First-principles data

According to G0W0@r2SCAN, RbCa₂Mo₂O₈(OH)·H₂O (space group Cm) has a theoretical smallest vertical QP gap minus fundamental QP gap (G₀W₀ without e–h interaction) of 0.09 eV.

At the G0W0@r2SCAN level, BaLu₂Te₄ (space group Pnma) shows a theoretical smallest vertical QP gap minus fundamental QP gap (G₀W₀ without e–h interaction) of 0.00 eV.